When tetragonal Ca₂GeSiN₄ [I4̄] is calculated with r²SCAN (remark: signs depend on the cell's orientation), the ions' part of the Pockels coefficient (r63) is -2.19 pm/V, the ions' part of the Pockels coefficient (r41) is -0.58 pm/V, the ions' part of the Pockels coefficient (r51) is 0.23 pm/V and the ions' part of the Pockels coefficient (r13) is 0.19 pm/V.
When orthorhombic Pd₄La₂SrAs₄ [Pmmm] is calculated with r²SCAN, the electrons per atom (filled shells, As 4s) is 1.6, the band centre from the Fermi level (filled shells, As 4s) is -11.63 eV, the electrons per atom (filled shells, As 4p) is 3.8 and the band centre from the Fermi level (filled shells, As 4p) is -3.59 eV.